DFT results

crystal & symmetry & theory & remark & result \\
\hline
CaPdCoSb2 & P-4m2, no. 115 & DFT-PBE & - & unit-cell volume (Z = 1) 110.9 Å³; volume per atom 22.18 Å³ \\
sodium tantalate (NaTaO3) & R3m, no. 160 & DFT-r2SCAN & - & unit cell volume (hexagonal axes) 184.3 Å³; number of atoms in the cell 15 \\
Al2PAs & R3m & PBE+D3(BJ) & - & cell volume V (hexagonal axes) 258.2 Å³; number of formula units Z 3; volume per atom 21.52 Å³ \\
ZnY3N & Pm-3m & DFT-HSE06 & - & volume of the conventional unit cell 108.8 Å³; number of atoms in the cell 5 \\
MoAs & P-6m2 & SevenNet-0 (machine-learned potential) & - & unit cell volume 32.90 Å³; number of formula units Z 1 \\
Ba2Fe13O22 & Cmce, no. 64 & DFT-PBEsol & doubtful & unit cell volume (Z = 4) 1436 Å³ \\
FrLuS2 & P63/mmc & PET-MAD-S 1.6+D3(BJ) (machine-learned potential) & - & unit cell volume (8 atoms) 225.4 Å³ \\
Na2TaNbO6 & R3, no. 146 & SevenNet-0 (machine-learned potential) & - & cell volume V (hexagonal axes) 371.7 Å³; number of formula units Z 3 \\
Y3ZrN4 & Cmmm, no. 65 & WC & - & volume of the conventional unit cell (16 atoms) 217.1 Å³; volume per atom 13.57 Å³ \\
HgMg2S2Te & P3m1, no. 156 & PET-OMAD-S (machine-learned potential) & - & unit-cell volume 317.8 Å³; number of atoms in the cell 12 \\
Sc2SiGeS6 & R3, no. 146 & DFT (LDA) & - & cell volume V (hexagonal axes) 598.4 Å³; number of formula units Z 3; volume per atom 19.95 Å³ \\
Ca3LaIn4 & R-3m, no. 166 & r2SCAN+rVV10 & - & unit cell volume (hexagonal axes, Z = 3) 686.2 Å³ \\
phenakite-type FLiBe & - & DFT-PBEsol & - & unit cell volume (hexagonal axes, Z = 18) 1377 Å³; volume per atom 10.93 Å³ \\
WRuN2 & Cc, no. 9 & DFT-r2SCAN & - & unit-cell volume (32 atoms) 339.4 Å³ \\
YMo2Mn & P4/nmm, no. 129 & DFT-r2SCAN & - & unit-cell volume 1486 Å³; number of atoms in the cell 80 \\
Co2AgAl4 & R3m, no. 160 & EAM (force field) & doubtful: it relaxed to a cell whose proportions differ from the given one's by over 8% & unit cell volume (hexagonal axes) 316.3 Å³; number of atoms in the cell 21 \\
As2TeSe & P21/m, no. 11 & vdW-DF-cx & - & unit cell volume 196.9 Å³; number of formula units Z 2 \\
MoMnAs & P-43m, no. 215 & DFT-r2SCAN & - & unit cell volume (12 atoms) 184.0 Å³ \\
KSn2 & P63/mmc, no. 194 & DFT-r2SCAN & - & unit-cell volume (12 atoms) 373.8 Å³ \\
AlGa3P4 & P3m1 & DFT-HSE06 & - & unit cell volume (8 atoms) 163.5 Å³ \\
CsLiSeO4 & F-43m & r2SCAN+D3(BJ)-ATM & - & unit cell volume 532.5 Å³; number of atoms in the cell 28 \\
SrAl2C2 & P-3m1 & DFT-r2SCAN & - & conventional cell volume 70.60 Å³; number of formula units Z 1 \\
Al2Mo4W & R3m & r2SCAN+D3(BJ) & - & cell volume V (hexagonal axes) 320.2 Å³; number of formula units Z 3 \\
Ni4AlGe3 & Cm, no. 8 & DFT-r2SCAN & - & volume of the unit cell 210.2 Å³; number of atoms in the cell 16 \\